First-principles data

[Stillinger-Weber (force field)] HgZnS2 (P3m1): cell volume (4 atoms) = 89.25 Å³, volume per atom = 22.31 Å³
[DFT (r2SCAN)] cubic CsMgPO4·6H2O: cell volume (Z = 4) = 1006 Å³
[HSEsol] HN3Na (P1, No. 1): cell volume (40 atoms) = 504.8 Å³
[r²SCAN+U] BCuO2 (I-4m2, No. 119): cell volume (Z = 2) = 68.08 Å³
[DFT (r2SCAN)] AgAuI2 (P-4m2, No. 115): cell volume = 138.5 Å³, number of atoms in the cell = 4, volume per atom = 34.62 Å³
[WC] Ba2AuP (R3m): cell volume (hexagonal axes, 12 atoms) = 409.1 Å³
[SevenNet-0+D3(BJ) (machine-learned potential)] In5Ga2P5As2 (Imm2): cell volume = 688.9 Å³, number of atoms in the cell = 28
[r²SCAN+rVV10] ClH4I3Sr4 (Pmm2, No. 25): cell volume = 289.2 Å³, number of atoms in the cell = 12
[optB88-vdW] PdCu2 (I4/mmm): cell volume = 78.50 Å³, number of atoms in the cell = 6
[DFT (r2SCAN)] Sr3ZnON2 (P4/mmm): cell volume (Z = 1) = 128.8 Å³
[r²SCAN+rVV10] Bi15CoNi24S16 (Pm, No. 6): cell volume = 998.5 Å³, number of atoms in the cell = 56
[PET-OMAD-S (machine-learned potential)] BiP3Se2Te4 (Imm2): cell volume (20 atoms) = 485.6 Å³
[hybrid DFT (HSE06)] CoHf4Ru (I422, No. 97): cell volume = 226.9 Å³, number of formula units Z = 2
[SCAN] ordered Sn0.5Si0.25Ge0.25O2 (Immm, No. 71): cell volume = 246.5 Å³, number of atoms in the cell = 24
[DFT (r2SCAN)] BaRh5P3 (Cmcm): cell volume (Z = 4) = 589.7 Å³
[DFT (r2SCAN)] Y16InSi11 (P-4): cell volume = 690.5 Å³, number of formula units Z = 1
[DFT (PBEsol)] Ga6InP6Sb (R3m): cell volume (hexagonal axes, 42 atoms) = 922.5 Å³
[DFT (PBEsol)] InVO4 (Cmcm): cell volume (Z = 4) = 326.4 Å³
[r²SCAN+rVV10] C15H9BrClF4IO3 (P-1, No. 2): cell volume = 831.6 Å³, number of atoms in the cell = 68
[r²SCAN+D4] telluronevskite (Bi3Se2Te) (P-3m1, No. 164): cell volume = 383.5 Å³, number of atoms in the cell = 12
[mBEEF] RuSiTi (P-62m, No. 189): cell volume = 125.7 Å³, number of formula units Z = 3
[DFT (r2SCAN)] InMoO3 (Pc, No. 7): cell volume = 1116 Å³, number of formula units Z = 16
[DFT (r2SCAN)] LiNi6O7 (C2/m, No. 12): cell volume = 245.8 Å³, number of formula units Z = 2, volume per atom = 8.780 Å³
[DFT (r2SCAN)] In3Ni (Pnma, No. 62): cell volume (16 atoms) = 319.4 Å³, volume per atom = 19.96 Å³